DFT results

At the PET-OMat-S (machine-learned potential) level, Mn₂Co₂Al₇ [C2/m] shows a unit-cell volume of 297.8 Å³, a number of atoms in the cell of 22 and a volume per atom of 13.54 Å³.
At the GGA-PBE level, hcp cadmium [P6₃/mmc] shows a unit cell volume of 45.42 Å³ and a number of atoms in the cell of 2.
At the r²SCAN level, CoSnSi₂ [P2/c] shows a unit cell volume (80 atoms) of 1339 Å³.
According to r²SCAN, Heusler Cu₂ZrIn has a unit-cell volume of 260.5 Å³ and a number of atoms in the cell of 16.